Computed values

[WC] cubic HgTe (F-43m): cell volume (Z = 4) = 278.5 Å³
[PET-OMAD-S (machine-learned potential)] orthorhombic Ru5NiGe3Si3 (Imm2): unit-cell volume (Z = 2) = 306.0 Å³
[SevenNet-0 (machine-learned potential)] HfNi5 (F-43m): volume of the conventional unit cell = 296.4 Å³, number of formula units Z = 4
[r²SCAN] cubic Zn3PF3 (Pm-3m): cell volume = 96.53 Å³, number of formula units Z = 1
[r²SCAN] orthorhombic W2Re2Os2BeB2 (Pbcn): conventional cell volume (Z = 4) = 425.2 Å³, volume per atom = 11.81 Å³
[PBE+U] orthorhombic Sr2La2Fe4O11 (strontium lanthanum iron oxide) (Amm2): cell volume = 495.1 Å³, number of atoms in the cell = 38
[r²SCAN] rhombohedral B2O3 (R-3c): unit cell volume (hexagonal axes) = 305.7 Å³, number of atoms in the cell = 30
[r²SCAN] monoclinic MgHgSe2 (magnesium mercury selenide) (C2/m): unit cell volume = 202.5 Å³, number of atoms in the cell = 8